1. Ca2Pd3O8 in R-3m, #166: r2SCAN Ca c-axis RMS displacement at 298 K 0.080 Å, root-mean-square displacement of calcium perpendicular to the c axis at 298 K 0.076 Å, Pd c-axis RMS displacement at 298 K 0.070 Å, root-mean-square displacement of palladium perpendicular to the c axis at 298 K 0.057 Å, O c-axis RMS displacement at 298 K 0.083 Å, root-mean-square displacement of oxygen perpendicular to the c axis at 298 K 0.077 Å
2. Y2ScAlO6 in P21/c: r2SCAN square root of the a-axis mean-square displacement of Y at 298 K 0.066 Å, rms displacement of Y along the b axis at 298 K 0.061 Å, Y c-axis RMS displacement at 298 K 0.067 Å, square root of the a-axis mean-square displacement of Sc at 298 K 0.059 Å, rms displacement of Sc along the b axis at 298 K 0.059 Å, Sc c-axis RMS displacement at 298 K 0.059 Å
3. LiYS2 in R-3m, #166: r2SCAN Li c-axis RMS displacement at 298 K 0.170 Å, root-mean-square displacement of lithium perpendicular to the c axis at 298 K 0.208 Å, Y c-axis RMS displacement at 298 K 0.104 Å, root-mean-square displacement of yttrium perpendicular to the c axis at 298 K 0.079 Å, S c-axis RMS displacement at 298 K 0.093 Å, root-mean-square displacement of sulfur perpendicular to the c axis at 298 K 0.090 Å
4. SrCo2(AsO4)2 in P-1, #2: r2SCAN+U square root of the a-axis mean-square displacement of Sr at 298 K 0.105 Å, rms displacement of Sr along the b axis at 298 K 0.093 Å, Sr c-axis RMS displacement at 298 K 0.083 Å, square root of the a-axis mean-square displacement of Co at 298 K 0.082 Å, rms displacement of Co along the b axis at 298 K 0.104 Å, Co c-axis RMS displacement at 298 K 0.085 Å
5. alpha-FeSO4 in Cmcm: r2SCAN+U square root of the a-axis mean-square displacement of O at 298 K 0.095 Å, rms displacement of O along the b axis at 298 K 0.097 Å, O c-axis RMS displacement at 298 K 0.097 Å
6. NdMn2O5 in Pbam, #55: r2SCAN+U square root of the a-axis mean-square displacement of Nd at 298 K 0.062 Å, rms displacement of Nd along the b axis at 298 K 0.055 Å, Nd c-axis RMS displacement at 298 K 0.064 Å, square root of the a-axis mean-square displacement of Mn at 298 K 0.065 Å, rms displacement of Mn along the b axis at 298 K 0.055 Å, Mn c-axis RMS displacement at 298 K 0.053 Å
7. Ho3Mn3Ga2Si in P-62m: r2SCAN Ho c-axis RMS displacement at 298 K 0.078 Å, root-mean-square displacement of holmium perpendicular to the c axis at 298 K 0.083 Å, Mn c-axis RMS displacement at 298 K 0.087 Å, root-mean-square displacement of manganese perpendicular to the c axis at 298 K 0.085 Å, Ga c-axis RMS displacement at 298 K 0.078 Å, root-mean-square displacement of gallium perpendicular to the c axis at 298 K 0.084 Å
8. MgNb2S4 in Pnnm, #58: r2SCAN square root of the a-axis mean-square displacement of S at 298 K 0.071 Å, rms displacement of S along the b axis at 298 K 0.070 Å, S c-axis RMS displacement at 298 K 0.071 Å
9. CuC2O2N2H10Cl2 in P-1, #2: r2SCAN+rVV10 square root of the a-axis mean-square displacement of O at 298 K 0.146 Å, rms displacement of O along the b axis at 298 K 0.161 Å, O c-axis RMS displacement at 298 K 0.133 Å, square root of the a-axis mean-square displacement of Cl at 298 K 0.141 Å, rms displacement of Cl along the b axis at 298 K 0.137 Å, Cl c-axis RMS displacement at 298 K 0.147 Å
10. Cu2Ti3O8 in C2/m, #12: r2SCAN square root of the a-axis mean-square displacement of Cu at 298 K 0.078 Å, rms displacement of Cu along the b axis at 298 K 0.068 Å, Cu c-axis RMS displacement at 298 K 0.098 Å, square root of the a-axis mean-square displacement of Ti at 298 K 0.131 Å, rms displacement of Ti along the b axis at 298 K 0.079 Å, Ti c-axis RMS displacement at 298 K 0.084 Å
11. CaBiGaB2O7 in Cmm2, #35: r2SCAN square root of the a-axis mean-square displacement of O at 298 K 0.088 Å, rms displacement of O along the b axis at 298 K 0.080 Å, O c-axis RMS displacement at 298 K 0.075 Å
12. Ca2MgPtO6 in P2_1/c, #14: r2SCAN square root of the a-axis mean-square displacement of Ca at 298 K 0.087 Å, rms displacement of Ca along the b axis at 298 K 0.082 Å, Ca c-axis RMS displacement at 298 K 0.087 Å, square root of the a-axis mean-square displacement of Mg at 298 K 0.073 Å, rms displacement of Mg along the b axis at 298 K 0.072 Å, Mg c-axis RMS displacement at 298 K 0.071 Å
13. Ba5Bi3 in P63/mcm: r2SCAN+rVV10 Ba c-axis RMS displacement at 298 K 0.179 Å, root-mean-square displacement of barium perpendicular to the c axis at 298 K 0.130 Å, Bi c-axis RMS displacement at 298 K 0.148 Å, root-mean-square displacement of bismuth perpendicular to the c axis at 298 K 0.107 Å
14. LaGa2 in P6/mmm, #191: r2SCAN La c-axis RMS displacement at 298 K 0.079 Å, root-mean-square displacement of lanthanum perpendicular to the c axis at 298 K 0.084 Å, Ga c-axis RMS displacement at 298 K 0.145 Å, root-mean-square displacement of gallium perpendicular to the c axis at 298 K 0.078 Å
15. Tl2Sc2TeS6 in C2/m: r2SCAN+rVV10 square root of the a-axis mean-square displacement of Tl at 298 K 0.166 Å, rms displacement of Tl along the b axis at 298 K 0.166 Å, Tl c-axis RMS displacement at 298 K 0.167 Å, square root of the a-axis mean-square displacement of Sc at 298 K 0.092 Å, rms displacement of Sc along the b axis at 298 K 0.097 Å, Sc c-axis RMS displacement at 298 K 0.127 Å
16. SrCeN2 in R-3m, #166: r2SCAN Sr c-axis RMS displacement at 298 K 0.077 Å, root-mean-square displacement of strontium perpendicular to the c axis at 298 K 0.082 Å, Ce c-axis RMS displacement at 298 K 0.071 Å, root-mean-square displacement of cerium perpendicular to the c axis at 298 K 0.062 Å, N c-axis RMS displacement at 298 K 0.086 Å, root-mean-square displacement of nitrogen perpendicular to the c axis at 298 K 0.096 Å